Simulation summary

Sn$_2$SSe [Pmc2$_1$], 2D form, number of layers: 2 by DFT-LDA => energy of cleavage 0.47 J m⁻²